At the r2SCAN-L level, CrGeF6 in P-1 (keeping the CuGeF6 lattice) shows a net magnetic moment of 0.5 μB per atom. According to HSE06, Tl3Mg2OsO9 in P-3c1 (remark: the magnetic order is undecided) has a net magnetic moment of 0.0 μB per atom. According to r2SCAN, LiScSi2 in Cmcm has a net magnetic moment of 0.0 μB per atom. At the HSE06 level, BeSi4O9 in P-1 shows a net magnetic moment of 0.0 μB per atom.